DFT results

When TlCl (cubic, Pm-3m) is measured, the band gap is 3.2 eV.
Q: What does HSE06 give for thallium chloride (TlCl) [Cmcm, orthorhombic]?
A: The calculated band gap is 3.05 eV.

Q: What does r²SCAN give for Mn2GeO6 [P42/mnm]?
A: The D_calc is 5.56 g/cm3, the decomposition energy ΔEd (compound minus competing phases) is 6 meV atom⁻¹ and the cohesive energy Ec is 4.98 eV/atom.

Q: What does r²SCAN give for La4OsBr4 [C2/c] (temperature: 300)?
A: The four-phonon scattering fraction for heat-carrying modes at 300 K from the Boltzmann transport equation with r2SCAN is 15 % and the phonon mean-free-path at a normalised accumulated thermal conductivity of 0.5 at 300 K (Peierls–Boltzmann equation, r²SCAN) is 5.0 nm.

Task: estimate the r²SCAN result for Zr2I3Cl [Cm, monoclinic].
Answer: V/N 32.1 Å³ per atom

Task: estimate the r²SCAN result for WHfBa2O7 [Ama2, orthorhombic].
Answer: ε∞ 4.33

Q: What does r²SCAN give for Pb2Na2O3 [I213, cubic]?
A: The D_calc is 6.97 g/cm3 and the cohesive energy Ec is 3.69 eV/atom.

Task: estimate the r2SCAN+rVV10 result for YOBr3 [Cmc21, orthorhombic].
Answer: D_calc 4.28 g/cm3, decomposition energy ΔEd (compound minus competing phases) 45 meV atom⁻¹ and cohesive energy Ec 4.24 eV/atom

Q: What does PBEsol give for Mg4H3F5 [Imm2, orthorhombic]?
A: The static k value is 6.8.

Task: estimate the r²SCAN result for HgLi4P2 [Pmn21, orthorhombic].
Answer: V/N 15.6 Å³ per atom

Q: What does r2SCAN+U give for Tc3Mn2O8 [C2/m, monoclinic]?
A: The ΔHf is -1.84 eV/atom.

Task: estimate the MACE-MPA-0 (machine-learned potential) result for TaMo [Pm-3m].
Answer: ΔHf -0.19 eV/atom

Q: What does HSE06 give for Rb2CdSe2O6 [R-3m, rhombohedral]?
A: The static k value is 8.5.

Task: estimate the rigid-ion Morse (force field) result for Li2CaGeO4 [I-42m] (+3% biaxial strain in the (001) plane).
Answer: E_strained − E_unstrained 11.81 meV atom⁻¹ and ⟨σ∥⟩ (tension positive) 5.537 GPa

Task: estimate the r²SCAN result for MnLu6Ge2 [P-62m, hexagonal].
Answer: D_calc 9.72 g/cm3, decomposition energy ΔEd (compound minus competing phases) 38 meV atom⁻¹, cohesive energy Ec 4.61 eV/atom and D(EF) 0.37 per eV per atom

Task: estimate the G0W0 with spin-orbit coupling result for RbPoF5 [I4mm, tetragonal].
Answer: calculated band gap 8.88 eV

Q: What does r2SCAN+rVV10 give for BiMgCaI [P-3m1, trigonal]?
A: The ΔHf is -1.12 eV/atom.